Simulation summary

When Sc4NbRu5 (P4/mmm) is calculated with r²SCAN, the colour CIELAB (L*) is 75, the colour CIELAB (a*) is 0.00, the colour CIELAB (b*) is 0.00 and the colour CIELAB (C*) is 0.00. We ran GGA-PBEsol on epsilon-Co3N and found that its lattice constant a is 4.465 Å, its lattice constant c is 4.273 Å, its density is 8.587 g/cm³, its mean distance to the nearest neighbour is 1.847 Å, its shortest distance from Co to its first shell of neighbours is 1.847 Å and its longest distance from Co to its first shell of neighbours is 1.847 Å. As measured, Co3N (hexagonal close-packed) has a density of 7.92 g/cm³. We ran r²SCAN+rVV10 on tellurite (TeO2) (at 600 K) and found that its frequency below which heat is carried (50%) is 46 cm-1 and its frequency below which heat is carried (90%) is 282 cm-1. We ran r²SCAN+rVV10 on C13H4BF10NO2S (P-1, #2) and found that its energy above hull is 449 meV/atom, its cohesive energy is 5.08 eV/atom and its density is 2.08 g/cm³. When In vacancy in AgMg2InSe4 (Cm) (in the growth that favours it most) is calculated with r²SCAN+rVV10 with HSE06 band edges, the formation energy with Fermi level at valence band top (charge +1) is 1.72 eV, the formation energy with Fermi level at valence band top (charge -2) is 3.25 eV and the formation energy with Fermi level at valence band top (charge -3) is 4.85 eV. When LiMoOBrF4(1-12) surface (P1, #1) is calculated with r²SCAN+rVV10, the surface energy is 0.25 J/m2. When a 2D sheet of BSe (two layers, turned 180°, Se over B) is calculated with r²SCAN+rVV10, the ionization potential is 5.60 eV. When the Fe-Ir compound FeIr (P63/mmc, #194) is calculated with r²SCAN, the spin polarisation of a current along its best direction is 0.00 %, the largest altermagnetic splitting is 0.59 eV, the mean altermagnetic splitting is 0.092 eV and the lead of the best altermagnetic order over the best other is 46.6 meV per magnetic atom. We ran r²SCAN on Ti2TcO6 (titanium technetium oxide) (P2/m, #10) and found that its bulk modulus is 216 GPa. When the C 1s core level of C2H3O7PU (P21/c) is calculated with HSE, the binding energy from the valence band top is 283.31 eV. When YCuSb2 (yttrium copper antimonide) (P4/nmm, #129) is calculated with r²SCAN, the mean Bader basin volume (Y) is 16.4 Å³, the mean Bader basin volume (Cu) is 15.1 Å³ and the mean Bader basin volume (Sb) is 30.0 Å³. When the Zr-Ag-Zn compound ZrAgZn2 (P4/mmm, #123) is calculated with GGA-PBEsol, the density of states within about 0.2 eV of the Fermi level is 0.746 states/eV per atom, the shear modulus (Hill average) is 35.04 GPa, the Young's modulus (Hill average) is 94.99 GPa, the elastic constant C11 is 148.4 GPa, the elastic constant C12 is 74.82 GPa and the elastic constant C13 is 104.8 GPa.